{"compound": "FrAuS2", "space_group": "Cmcm", "method": "DFT-HSE06", "theoretical band gap [eV]": 2.06}
{"compound": "monoclinic Li2In2GeSe6", "space_group": "Cc", "method": "HSE06+D3", "theoretical band gap [eV]": 2.09, "experimental value": "band gap 2.3 eV"}
{"compound": "trigonal Zr3SSe5", "space_group": "P3m1", "system": "at p = 4 GPa", "method": "GW (G0W0@HSE06)", "theoretical band gap [eV]": 0.70}
{"compound": "tetragonal YCu2GeP", "space_group": "I4mm", "method": "HSEsol", "theoretical band gap [eV]": 0.00}